{"compound": "MoGe", "space_group": "P213", "method": "r2SCAN", "cell volume V (8 atoms) [Å³]": 122.8, "volume per atom [Å³]": 15.35}
{"compound": "YCu₄Zn₂", "space_group": "I4/mmm, no. 139", "method": "r2SCAN", "cell volume V (14 atoms) [Å³]": 202.1}